First-principles data

PET-OMat-S (machine-learned potential) gives MgZnSi2As4 in Pc a volume of the conventional unit cell of 372.0 Å³ and a number of formula units Z of 2.
GGA-PBEsol gives LaO2 in C2/m a unit cell volume (12 atoms) of 180.8 Å³.
SevenNet-l3i5 (machine-learned potential) predicts that CeZnCd in P6_3/mmc has a unit-cell volume of 137.1 Å³ and a number of formula units Z of 2.
GGA-PBEsol gives Ti3Rh3Ni2B in P-62m a conventional cell volume of 111.9 Å³, a number of formula units Z of 1 and a volume per atom of 12.44 Å³.
DFT-LDA predicts that MgScTiCSn in Pmmm has a cell volume (Z = 1) of 79.72 Å³ and a volume per atom of 15.94 Å³.
r²SCAN gives CoAsTe in P2_1/c a cell volume V of 221.2 Å³, a number of formula units Z of 4 and a volume per atom of 18.43 Å³.
EAM (force field) predicts that TiCoAl in P3m1 (remark: doubtful: it relaxed to a cell whose proportions differ from the given one's by over 8%) has a conventional cell volume of 45.44 Å³, a number of formula units Z of 1 and a volume per atom of 15.15 Å³.
r2SCAN+rVV10 gives Li3Ti4Pt4In3Sn in R3m a cell volume (hexagonal axes, Z = 3) of 741.6 Å³.
rigid-ion Morse (force field) gives Sr2GeO4 in Ama2 a volume of the unit cell of 454.1 Å³ and a number of formula units Z of 4.
SevenNet-l3i5 (machine-learned potential) predicts that ZrSiO4 in F-43m has a conventional cell volume (Z = 4) of 577.7 Å³ and a volume per atom of 24.07 Å³.
r²SCAN gives Mg5Sn2 in Cmcm a unit cell volume of 665.3 Å³ and a number of formula units Z of 4.
GGA-PBEsol gives Al6TeO12 in R-3 a unit cell volume (hexagonal axes) of 521.0 Å³ and a number of formula units Z of 3.
r²SCAN gives CaHfO3 in R3c a cell volume V (hexagonal axes) of 390.3 Å³, a number of formula units Z of 6 and a volume per atom of 13.01 Å³.
r²SCAN predicts that Nb2CGa MAX phase has a unit cell volume of 115.6 Å³ and a number of atoms in the cell of 8.
r²SCAN predicts that tetragonal NbRu has a cell volume V of 31.56 Å³ and a number of formula units Z of 1.
MACE-MPA-0 (machine-learned potential) predicts that KTiO3 in P4mm has a volume of the unit cell (Z = 1) of 77.81 Å³.
HSE06+D3 gives Fe(OH)Cl2·H2O in P1 a unit cell volume (Z = 1) of 107.1 Å³ and a volume per atom of 13.39 Å³.
GGA-PBEsol predicts that TaTi2W3 in P4/mmm has a unit cell volume (Z = 1) of 95.18 Å³.
GGA-PBEsol gives TaAgPtPd in I-4m2 a unit cell volume (8 atoms) of 124.4 Å³.
r²SCAN predicts that Ba6AgIn in I4/mmm has a unit cell volume (16 atoms) of 828.8 Å³.
AM05 gives SrCa3Mg2Se6 in C2 a cell volume of 591.6 Å³ and a number of formula units Z of 2.
r²SCAN predicts that LiCdC12 in P6/mmm (remark: doubtful: it relaxed to a cell whose proportions differ from the given one's by over 8%) has a conventional cell volume of 171.2 Å³ and a number of atoms in the cell of 14.
SCAN+rVV10 gives IrAg2Cu3 in P2/m a unit cell volume (6 atoms) of 80.63 Å³ and a volume per atom of 13.44 Å³.
GGA-PBE predicts that MnP-type NiSi has a volume of the unit cell of 97.84 Å³ and a number of atoms in the cell of 8.
r²SCAN predicts that SrMo2Ge2C in P4/mmm has a cell volume V (Z = 1) of 103.4 Å³.
PET-OMat-S (machine-learned potential) gives Al3NPAs in P3m1 a unit cell volume of 107.7 Å³, a number of atoms in the cell of 6 and a volume per atom of 17.96 Å³.
r²SCAN predicts that LiCu4In in F-43m has a cell volume of 333.6 Å³ and a number of formula units Z of 4.
r²SCAN gives Hf2CrPd in P4/mmm a unit cell volume of 69.48 Å³ and a number of formula units Z of 1.
r2SCAN+rVV10 predicts that KHgSbS3 in C2/c has a volume of the unit cell of 1268 Å³ and a number of atoms in the cell of 48.
r²SCAN gives SrSe2O5 in P-1 a cell volume V (Z = 4) of 513.6 Å³.
PET-OMat-S (machine-learned potential) gives ordered BaZn2AlSi0.5Ge0.5 in Amm2 a unit cell volume of 446.8 Å³, a number of atoms in the cell of 20 and a volume per atom of 22.34 Å³.
GGA-PBE gives KNbO3 in P4mm a volume of the conventional unit cell of 67.14 Å³ and a number of atoms in the cell of 5.